Calculated properties

Crystal, Symmetry, Theory, ħω_p [eV], Square root of the mean-square Fermi velocity [×10⁵ m/s], Interconnect figure of merit ρλ [×10⁻¹⁶ Ω m²], Minimum plasma energy ħω_p [eV], "ωp,max [eV]", ρ × λ (best axis) [×10⁻¹⁶ Ω m²]
SrPd2Sn, Pnma, r2SCAN meta-GGA, 3.33, 4.64, 22.1, 2.70, 4.08, 15.5
Ag₂AlGeTe₄, "Pmn2₁, No. 31", r2SCAN+rVV10, 2.27, 5.49, 52.5, 0.29, 3.84, 18.3